When Cd3BeTe4 (I-42m) is calculated with HSE06, the magnetic moment is 0.00 μB/formula unit.
When triclinic Fe2Co3NiPd2 (P-1) is calculated with HSE06 (remark: another spin order may be lower), the magnetic moment is 13.66 μB/formula unit.
We ran r²SCAN+rVV10 on LaYSiS5 (Pmc21) and found that its magnetic moment is 0.00 μB/formula unit.
When tetragonal MnFe2ZnN (P4/mmm) is calculated with r²SCAN (remark: another spin order may be lower), the magnetic moment is 8.14 μB/formula unit.
We ran r²SCAN on trigonal LaRh2O6 (P-31m) (remark: other calculations of this phase find no net moment) and found that its magnetic moment is 3.00 μB/formula unit.
When Rh4NiPt5 (P3m1) is calculated with r²SCAN+rVV10 (remark: another spin order may be lower), the magnetic moment is 8.22 μB/formula unit.
We ran BLYP on tetragonal La2FeAlO6 (P4/mmm) (remark: doubtful; another spin order may be lower) and found that its magnetic moment is 2.44 μB/formula unit.
We ran rev-vdW-DF2 on rhombohedral Ga2TeSe (R3m) and found that its magnetic moment is 0.00 μB/formula unit.
We ran r²SCAN+rVV10 on tetragonal CaNi2As2 (I4/mmm) and found that its magnetic moment is 0.00 μB/formula unit.
We ran r²SCAN+U on Cu3Mg2TaO6 (P63/mcm) and found that its magnetic moment is 0.00 μB/formula unit.
When Mg2SiO4 (Fd-3m) is calculated with r²SCAN+rVV10, the magnetic moment is 0.00 μB/formula unit.
When tetragonal Ca3SiO5 (tricalcium silicate) (I4/m) is calculated with r²SCAN, the magnetic moment is 0.00 μB/formula unit.